{"formula": "hafnium zirconate (HfZrO4)", "sg": "Pc, monoclinic", "case": "substitutional yttrium impurity at the zirconium site neighboring a hydrogen interstitial defect (Y_Zr–H_i), alloy in an ordered configuration", "xc": "HSE06 hybrid DFT", "net spin moment (charge +1) [μB]": 1, "net spin moment (charge 0) [μB]": 0, "net spin moment (charge -2) [μB]": 0}
{"formula": "monoclinic hafnium(IV) oxide", "case": "substitutional zirconium impurity at the hafnium site neighboring an oxygen vacancy defect (ZrHf–VO)", "xc": "HSE06 hybrid DFT", "remark": "another spin is within 0.1 eV", "net spin moment (charge -2) [μB]": 0}
{"formula": "gallium monoarsenide (GaAs)", "case": "substitutional sulfur impurity at the arsenic site neighboring an arsenic vacancy defect (SAs–VAs)", "xc": "HSE06 hybrid DFT", "remark": "S_As–v_As can rearrange into a lower defect", "net spin moment (charge +2) [μB]": 0}
{"formula": "rhombohedral lanthanum aluminium oxide", "case": "aluminum vacancy defect neighboring an oxygen vacancy defect (VAl–VO)", "xc": "HSE06 hybrid DFT", "remark": "the host may rearrange around v_Al–v_O(+2); a level of v_Al–v_O may be missing", "net spin moment (charge +2) [μB]": 1}
{"formula": "baddeleyite (zirconium(IV) oxide)", "case": "substitutional calcium impurity at the zirconium site neighboring a fluorine interstitial defect (Ca_Zr–F_i)", "xc": "HSE06 hybrid DFT", "remark": "Ca_Zr–F_i can rearrange into a lower defect", "net spin moment (charge -3) [μB]": 0}